orthorhombic Ag3Sn
functional: r2SCAN
TCR at room temperature: 0.34 % per K
specific electrical resistance at 77 K: 2.1 uOhm cm
8 nm wire resistivity at room temperature along the best of three axes: 20 uOhm cm
current-weighted carrier mean free path ℓ (300 K): 14 nm
Drude relaxation time at room temperature: 12 fs
electronic contribution to the thermal conductivity at room temperature (Wiedemann–Franz law): 76 W/(m·K)

Ni3Ge2 (Pmma, orthorhombic)
functional: r2SCAN
TCR at room temperature: 0.36 % per K
specific electrical resistance at 77 K: 4.4 uOhm cm
8 nm wire resistivity at room temperature along the best of three axes: 25 uOhm cm
current-weighted carrier mean free path ℓ (300 K): 5.7 nm
Drude relaxation time at room temperature: 11 fs
electronic contribution to the thermal conductivity at room temperature (Wiedemann–Franz law): 30 W/(m·K)